Computed values

VTl2F4 (I4/mmm), ε_biax = +1.6% in the (001) plane by AM05+U → maximum local spin moment 2.708 μB
Co3GeO4 (I-42m) by HSEsol → maximum local spin moment 2.379 μB
U2O2Te(101) surface (I4/mmm), d_slab = 3.7 Å by PBEsol+U → maximum local spin moment 2.167 μB
MnCN2 (P-6m2) by LDA → maximum local spin moment 4.269 μB
Mn3B7O13Br (F-43c), up-up-down magnetic order by TASK → maximum local spin moment 4.645 μB
SrRuTeO6 (P312), uniaxial strain ∥ [0001]: -0.8% by HSEsol → maximum local spin moment 1.561 μB
Sr2FeNbO6 (C2/m), uniaxial strain ∥ [010]: -1.2% by MS-PBEl (remark: not the ground state) → maximum local spin moment 0.987 μB
VSn3S8 (R-3m) by HSE12s → maximum local spin moment 1.815 μB